In experiments on Mn2B (I4/mcm), the standard entropy is 66.4 J/(mol K) (tetragonal, 298 K). PET-OMAD-S (machine-learned potential) gives tetragonal dimanganese boride (Mn2B) in No. 140 a lowest optical phonon frequency at Γ (imaginary shown as negative) of 242.7 cm^-1, an average linear CTE at 300 K of 7.795 ×10⁻⁶ K⁻¹, a macroscopic Grüneisen parameter at 300 K of 1.876, a C_p(300 K) of 59.10 J/(mol K) and a S(298.15 K) of 51.69 J/(mol K).

PET-OMat, harmonic, on a structure that the potential relaxed and DFT didn't predicts that rhombohedral Ba2 Mn1 Ni1 O6 in No. 166 has an upper edge divided by lower edge of the lowest-frequency gap in the phonon spectrum computed with a machine-learning force field (1 without a gap) of 1.1, an E_ZP (ML potential) of 53.2 meV per atom and a MLIP vibrational entropy S_vib at 298 K of 242 J/(mol K).